r2SCAN+rVV10 with HSE06 band edges run on Sr5SeS4 in C2/m, No. 12, F substitutional on Se, in the growth that favours it most (remark: further charges may be stable) finished: formation energy with Fermi level at valence band top (charge +1) = -1.98 eV, formation energy with Fermi level at valence band top (charge 0) = 1.25 eV
DFT (r2SCAN) run on Eu(SeO3)Cl in Pnma finished: magnetic moment = 0.00 μB per atom
DFT-PBEsol run on ScTi3N4 in Cmmm, No. 65 finished: volume = 9.7 Å³ per atom
r2SCAN+rVV10 run on MnRh2O5H in P-6m2, No. 187 finished: volume = 9.8 Å³ per atom
r2SCAN+rVV10 run on Na3Ca3AlSb4 in P6_3mc, No. 186, at 300 K finished: lattice thermal conductivity = 0.96 W/(m K), isotopically pure lattice thermal conductivity = 0.96 W/(m K), lattice thermal conductivity in 100 nm grains = 0.72 W/(m K), lattice thermal diffusivity = 0.72 mm²/s, isochoric heat capacity = 1.33 MJ/(m³ K), heat capacity weighted anharmonic linewidth percent of frequency = 4.0
r2SCAN+U run on In2MoO5 in Cmcm, No. 63 finished: magnetic moment = 0.00 μB per atom
DFT (r2SCAN) run on (100)-oriented La2Pd2In surface in P4/mbm, No. 127, In termination above Pd finished: work function = 3.89 eV
DFT (r2SCAN) run on Zn2GeAs4 in Pnma finished: rms displacement at 298 K (As, a) = 0.092 Å, rms displacement at 298 K (As, b) = 0.092 Å, rms displacement at 298 K (As, c) = 0.094 Å
DFT (r2SCAN) run on Ni3TiS4 in P-43m, No. 215 finished: mean Bader charge (Ni) = 0.53 e, mean Bader charge (Ti) = 1.59 e, mean Bader charge (S) = -0.79 e
DD-RSH-CAM run on beta-PtO2, F substitutional on O (remark: further charges may be stable) finished: transition level above valence band (+1/0) = 1.50 eV, transition level below conduction band (+1/0) = 0.52 eV
DFT (r2SCAN) run on KYbS2 in R-3m, at 300 K finished: lattice thermal conductivity (a) = 8.4 W/(m K), lattice thermal conductivity (b) = 8.4 W/(m K), lattice thermal conductivity (c) = 3.1 W/(m K)
DFT (r2SCAN) run on FeNiRh2 in P4/mmm, No. 123 finished: states at the Fermi level per eV per atom of its element (Fe 3d) = 0.41, states at the Fermi level per eV per atom of its element (Ni 3d) = 0.93, states at the Fermi level per eV per atom of its element (Rh 4d) = 1.01
DFT-PBEsol run on YZn3InO6 in R3m, No. 160 finished: electron effective mass = 0.19 electron masses
r2SCAN+U run on CsMo4O4(P3O10)(P2O7)2 in P-1, No. 2 finished: energy above hull = 0.0 meV/atom, density = 3.23 g/cm³
DFT (r2SCAN) run on Rb2TeBr4 in I4/mmm, No. 139 finished: electron effective mass = 0.67 electron masses
r2SCAN+rVV10 run on Rb3CeDy2S6 in C2/m, No. 12 finished: electron density of states mass = 1.3 m_e, effective density of conduction states at 300 K = 3.7e+19 per cm³, distance to the next conduction band of its spin = 0.01 eV, hole density of states mass = 22 m_e, effective density of valence states at 300 K = 2.6e+21 per cm³, distance to the next valence band of its spin = 1.96 eV
r2SCAN with HSE06 band edges run on Sr2BiV3O11 in P-1, Sr on Bi's site, in the growth that favours it most finished: formation energy with Fermi level at valence band top (charge -1) = 2.50 eV
DFT (r2SCAN) run on Li4RuO5 in C2/c, No. 15 finished: nearest neighbours (Ru–O) = 1.79 Å, nearest neighbours (Li–O) = 1.93 Å
DFT-PBEsol run on In4AuSb4As in Imm2 finished: volume = 31.9 Å³ per atom
DFT (r2SCAN) run on Zr4Ru in I4/m, No. 87 finished: calculated band gap = 0.00 eV
r2SCAN+U run on Fe2(HPO3)3 in P6_3/m, No. 176 finished: electrons per atom (filled shells, Fe 3d) = 5.6, band centre from the valence band top (filled shells, Fe 3d) = -5.49 eV, electrons per atom (filled shells, H 1s) = 1.0, band centre from the valence band top (filled shells, H 1s) = -3.56 eV, electrons per atom (filled shells, P 3p) = 1.4, band centre from the valence band top (filled shells, P 3p) = -5.08 eV
hybrid DFT (HSE06) run on Sc2VO4(AsO4) in I-4m2 finished: calculated least direct gap = 4.77 eV, calculated band gap with spin-orbit coupling = 4.77 eV
DFT (r2SCAN) run on RuGa in C2/m finished: field gradient Vzz (Ru) = -0.86 ×10²¹ V/m², field gradient's asymmetry (Ru) = 0.49, quadrupole coupling size (Ru) = 9.61 MHz, highest NQR line (Ru) = 2.76 MHz, field gradient Vzz (Ga) = -6.36 ×10²¹ V/m², field gradient's asymmetry (Ga) = 0.28
DFT (r2SCAN) run on BaAgInSn2 in I4mm, No. 107 finished: states at Fermi level with spin-orbit coupling = 0.35 per eV per atom
DFT (r2SCAN) run on RbNbS2 in P-6m2, No. 187 (remark: doubtful) finished: electron effective mass = 0.45 electron masses
hybrid DFT (HSE06) run on Sc3CoGe2 in Pnma, No. 62 finished: calculated band gap = 0.00 eV
r2SCAN+D3(BJ) run on Hf5S2Se6Te2 in P3m1, No. 156, -1.2% biaxial strain in the (0001) plane finished: density of states within about 0.4 eV of the Fermi level = 0.184 states/eV per atom, energy relative to the unstrained cell = 3.441 meV/atom, mean in-plane stress, positive in tension = -1.761 GPa
DFT (r2SCAN) run on Ba4LaRu3O12 in C2/m, No. 12 finished: rms displacement at 298 K (Ru, a) = 0.067 Å, rms displacement at 298 K (Ru, b) = 0.072 Å, rms displacement at 298 K (Ru, c) = 0.069 Å, rms displacement at 298 K (O, a) = 0.108 Å, rms displacement at 298 K (O, b) = 0.117 Å, rms displacement at 298 K (O, c) = 0.108 Å
DFT-PBEsol run on Ba2LaTaO6 in R-3, +2.4% uniaxial strain along [1-100], other dimensions held finished: lowest optical phonon at the zone centre (negative if imaginary) = 41.61 cm⁻¹
r2SCAN+rVV10 run on RaCd2P2 in P-3m1, No. 164 finished: hole mass (in the ab plane) = 0.37 m_e, hole mass (along c) = 0.78 m_e
DFT (r2SCAN) run on LaCuGa6 in P4/mmm finished: volume = 18.5 Å³ per atom
DFT (r2SCAN) run on Cu2CoSe4 in C2/m finished: volume = 17.0 Å³ per atom